First-principles data

Task: estimate the HSE06 result for PtIrCl7F in C2.
Answer: calculated band gap 2.5 eV